Calculated properties

## NaReO<sub>4</sub> in Cmcm, No. 63
r2SCAN results
volume of the unit cell: 391.0 Å³
number of atoms in the cell: 24